formula, symmetry, system, functional, result
Al₂SeS, "P3m1, #156", "freestanding sheet, 2-layer stack", PBE+D3(BJ), energy of cleavage 0.30 J m⁻²
layered lithium cobaltate, "R3̄m, #166", P = 15 GPa, GGA-PBEsol, volume change -7.759 %